DFT results

Crystal; Symmetry; Theory; Total spin moment per formula unit [μB]
LaCoSi; P4/nmm; r2SCAN; 0.00
Pb3ScF9; R-3; r2SCAN+rVV10; 0.00